Simulation summary

1. orthorhombic AlGa2In2Sb5 (space group C2221): r2SCAN meta-GGA longest distance from Al to its first shell of neighbours 2.679 Å
2. monoclinic GaAl3O4 (space group C2), under biaxial strain of -2% in the (001) plane: HSE06 hybrid DFT longest distance from Al to its first shell of neighbours 1.973 Å, strain normal to the (001) plane 0.163 %